{"compound": "MnO(SeO4)", "space_group": "C2/c", "method": "GW (G0W0@r²SCAN)", "quasiparticle weight at the valence band maximum": 0.66, "Z(CBM)": 0.67}
{"compound": "Cu3ScO6", "space_group": "Cmmm", "method": "GW (G0W0@r²SCAN)", "quasiparticle weight at the valence band maximum": 0.65, "Z(CBM)": 0.63}
{"compound": "AgCuHgSnSe4", "space_group": "I-4", "method": "GW (G0W0@HSE06)", "quasiparticle weight at the valence band maximum": 0.70, "Z(CBM)": 0.73}
{"compound": "CuFeS2", "space_group": "I-42d", "method": "GW (G0W0@r²SCAN)", "quasiparticle weight at the valence band maximum": 0.67, "Z(CBM)": 0.59}